Simulation summary

DFT (r2SCAN) run on Pt6Cu3AlIn2 [C2/m] finished: E_form = -0.5 eV/atom
G0W0@HSE06 with spin-orbit coupling run on CaNb2N3 [No. 193] finished: E_inv (G0W0, negative for inverted bands) = -0.62 eV, energy margin of the class assignment at the G0W0 level = 0.13 eV